First-principles data

According to LDA+U, aluminum orthoniobate in F-43m has a cell volume (Z = 4) of 558.6 Å³.
At the r2SCANh level, Mg₁₅N₂₄SrTa₈ in P1 shows a volume of the conventional unit cell of 644.6 Å³ and a number of formula units Z of 1.
At the GGA-PBEsol level, OsGe in P213 shows a volume of the conventional unit cell (Z = 4) of 116.2 Å³.
At the GFN1-xTB (tight binding) level, AsIn₄P₃ in Cm shows a unit cell volume of 430.7 Å³ and a number of atoms in the cell of 16.
According to GGA-PBEsol, AlC₂Ga₂ in I4/mmm has a conventional cell volume of 119.5 Å³ and a number of atoms in the cell of 10.
At the GGA-PBEsol level, Cu₂Ge₂Sr in I4/mmm shows a volume of the unit cell of 179.8 Å³, a number of formula units Z of 2 and a volume per atom of 17.98 Å³.
According to GGA-PBEsol, MgGeP2 in I-42d has a unit-cell volume (Z = 4) of 350.4 Å³.
According to r2SCAN+rVV10, ScPd6Pb2 in P-62m has a unit cell volume of 156.2 Å³ and a number of formula units Z of 1.
At the r2SCAN+U level, Ca7Fe2O10 in R-3m shows a unit cell volume (hexagonal axes, 57 atoms) of 758.1 Å³ and a volume per atom of 13.30 Å³.
According to PET-OMAD-S (machine-learned potential), MoO3 in Pm-3m has a unit cell volume (4 atoms) of 54.48 Å³ and a volume per atom of 13.62 Å³.
At the r²SCAN level, ZrTiNi2Si2 in P-4m2 shows a volume of the conventional unit cell (6 atoms) of 91.35 Å³.
According to GGA-PBEsol, HfNb3CN3 in Amm2 has a cell volume (Z = 2) of 174.6 Å³.
According to r²SCAN, Tl2O6BrCl in R3m has a unit cell volume (hexagonal axes) of 526.3 Å³ and a number of atoms in the cell of 30.
According to r2SCAN+rVV10, ruthenium(IV) bromide in P2/m has a volume of the conventional unit cell of 135.7 Å³ and a number of formula units Z of 1.
At the r²SCAN level, Cs₂NiPdSe₄Tl₂ in Pmm2 shows a volume of the unit cell (10 atoms) of 301.9 Å³ and a volume per atom of 30.19 Å³.
According to PBE0, C40 TaSi2 in P6422 has a unit cell volume (9 atoms) of 129.2 Å³ and a volume per atom of 14.35 Å³.
According to r²SCAN, MgAl2Te4 in I-4 has a cell volume V of 460.9 Å³, a number of formula units Z of 2 and a volume per atom of 32.92 Å³.
According to r²SCAN, BiS₃Sb in P2₁/m has a unit cell volume of 264.8 Å³, a number of formula units Z of 2 and a volume per atom of 26.48 Å³.
At the HISS level, Ag₆CdGa in P4/mmm shows a unit cell volume (8 atoms) of 142.2 Å³.
According to LDA, AuPtTi in P4/nmm has a conventional cell volume of 93.23 Å³ and a number of atoms in the cell of 6.
According to r²SCAN, CaLaMgO₆Ta in Pc has a volume of the unit cell (20 atoms) of 246.6 Å³.
At the GGA-PBEsol level, RuAl5 in P4/mmm shows a volume of the conventional unit cell (Z = 1) of 92.29 Å³.
At the OFR2 level, AlW₅ in C2/m shows a volume of the conventional unit cell (12 atoms) of 186.8 Å³.
According to GFN1-xTB (tight binding), O₈Ti₃Zr in C222 has a volume of the conventional unit cell of 259.9 Å³ and a number of atoms in the cell of 24.
At the r²SCAN level, Ge2Si in Pmn21 shows a unit-cell volume (Z = 4) of 262.5 Å³.
At the r²SCAN level, wurtzite-stannite Cu2CdGeS4 in Pmn21 shows a unit cell volume of 316.8 Å³ and a number of atoms in the cell of 16.
According to GGA-PBEsol, CoIn₆Ni in P4/mmm has a volume of the conventional unit cell of 159.9 Å³ and a number of formula units Z of 1.
At the r²SCAN level, defect stannite zinc selenogallate shows a volume of the unit cell (Z = 2) of 336.6 Å³.
According to GGA-PBEsol, Al₂BaSi₂ in I4/mmm has a conventional cell volume (Z = 2) of 213.0 Å³.
According to GGA-PBE, Be15Cr6Pd8 in I-42m has a unit-cell volume (Z = 2) of 651.3 Å³.
At the TM level, CaGa₂Mg₂ in I4/mmm (remark: doubtful: the cell isn't fully relaxed) shows a unit cell volume of 219.5 Å³ and a number of formula units Z of 2.
At the AM05 level, ε-Cu3Sn in Cmcm shows a unit cell volume (Z = 20) of 1102 Å³ and a volume per atom of 13.78 Å³.